According to HISS, intermetallic Ta₂Cu in P2₁/m has a lowest ω_opt(Γ) (< 0 if imaginary) of 69.34 cm⁻¹. At the DFT (PBEsol) level, Cs₂TiSe₃ (cesium titanium selenide) in Cmcm (+1% equibiaxial strain in (010)) shows a lowest ω_opt(Γ) (< 0 if imaginary) of 32.62 cm⁻¹. According to DFT (PBEsol), hexagonal lanthanum sesquioxide (+2.4% equibiaxial strain in (101̄0)) has a lowest ω_opt(Γ) (< 0 if imaginary) of 99.61 cm⁻¹. At the rVV10 level, VNbS₃Te in P3m1 shows a lowest ω_opt(Γ) (< 0 if imaginary) of 22.92 cm⁻¹.